According to DFT-r2SCAN, CaC4O4 in I4_1/amd has a conventional cell volume (36 atoms) of 488.7 Å³ and a volume per atom of 13.57 Å³.
According to DFT-r2SCAN, Zr2N2O in I4/mmm has a conventional cell volume (Z = 2) of 178.0 Å³.
According to DFT-r2SCAN, CsIr2B2 in I4/mmm has a conventional cell volume (10 atoms) of 206.9 Å³.
At the DFT-PBE level, PbSnSTe in R3m shows a conventional cell volume (hexagonal axes, 12 atoms) of 360.2 Å³.
According to DFT-r2SCAN, Sc3Ni2Zn9 in Immm has a conventional cell volume of 427.6 Å³ and a number of atoms in the cell of 28.
At the OFR2 level, RuPdGaAl in F-43m shows a conventional cell volume of 217.0 Å³ and a number of atoms in the cell of 16.
According to DFT-r2SCAN, PdTlPb in Fmmm has a conventional cell volume (Z = 8) of 554.9 Å³ and a volume per atom of 23.12 Å³.
According to DFT-r2SCAN, Sc4RhIn in F-43m has a conventional cell volume of 2087 Å³ and a number of formula units Z of 16.